## CoGa<sub>2</sub> in P4/mmm, No. 123, interstitial hydrogen (H<sub>i</sub>)
r2SCAN results
binding energy (BE) of one additional H atom: -0.14 eV
lattice volume expansion due to a single hydrogen interstitial: 1.9 Å^3
Δμ<sub>tot</sub> of the cell upon incorporation of a single H atom: -1.03 μB

## PtGaSn in F-43m, No. 216, interstitial hydrogen (H<sub>i</sub>)
r2SCAN results
binding energy (BE) of one additional H atom: -0.77 eV
lattice volume expansion due to a single hydrogen interstitial: 6.8 Å^3
Δμ<sub>tot</sub> of the cell upon incorporation of a single H atom: 0.00 μB

## CoSi<sub>4</sub> in I4/mmm, No. 139, interstitial hydrogen (H<sub>i</sub>)
r2SCAN results
binding energy (BE) of one additional H atom: -0.60 eV
lattice volume expansion due to a single hydrogen interstitial: 4.9 Å^3
Δμ<sub>tot</sub> of the cell upon incorporation of a single H atom: 0.00 μB